Simulation summary

| crystal | space group | theory | result |
|---|---|---|---|
| Ti$_{2}$Hf$_{3}$CN$_{4}$ | P$\bar{6}$m2 | r2SCAN | cell volume (Z = 1) 113.0 Å³; volume per atom 11.30 Å³ |
| InAl2N3 | Imm2 | PET-MAD-S 1.6 (machine-learned potential) | volume of the unit cell (Z = 2) 143.1 Å³; volume per atom 11.93 Å³ |
| NbSn$_{2}$Se$_{2}$S$_{4}$ | C2/m | r²SCAN+D3(BJ) | unit-cell volume 421.5 Å³; number of atoms in the cell 18 |
| PtPd$_{3}$Ge$_{4}$ | Cmc2$_{1}$ | PBEsol | unit cell volume (Z = 4) 508.9 Å³ |
| MnCo$_{8}$ | I4/mmm | r2SCAN | cell volume V 200.7 Å³; number of formula units Z 2 |
| InGa3BSb5 | R3m | r2SCAN | unit cell volume (hexagonal axes) 836.9 Å³; number of atoms in the cell 30; volume per atom 27.90 Å³ |
| beta-HgS | F$\bar{4}$3m | PBEsol | volume of the unit cell 204.3 Å³; number of atoms in the cell 8; volume per atom 25.53 Å³ |
| Ga$_{2}$GeTe$_{4}$ | C2/m | PBEsol | cell volume V 385.6 Å³; number of atoms in the cell 14 |
| In$_{7}$AlP$_{2}$As$_{6}$ | Pm | PBE+D3 | unit cell volume 437.3 Å³; number of atoms in the cell 16 |
| Rh2CoSi | I4/mmm | LDA | unit cell volume (Z = 2) 96.03 Å³ |
| Hf$_{2}$ZrNi$_{4}$As$_{4}$ | I$\bar{4}$2m | PBEsol | unit cell volume 372.6 Å³; number of formula units Z 2 |
| Zn4TiO5 | P-6m2 | r²SCAN+U | unit cell volume 122.8 Å³; number of formula units Z 1 |
| Na2YSbTe4 | P2/m | r2SCAN | unit cell volume 254.8 Å³; number of formula units Z 1 |
| BaCaZn$_{2}$Si$_{2}$ | P$\bar{6}$m2 | r2SCAN | unit cell volume 143.5 Å³; number of atoms in the cell 6 |
| Yb$_{6}$Nb$_{13}$C$_{18}$ | R$\bar{3}$ | r2SCAN | unit-cell volume (hexagonal axes) 1374 Å³; number of formula units Z 3; volume per atom 12.38 Å³ |
| Ga$_{12}$SbAs$_{4}$P$_{7}$ | Cm | r²SCAN+rVV10 | cell volume V 1031 Å³; number of formula units Z 2; volume per atom 21.48 Å³ |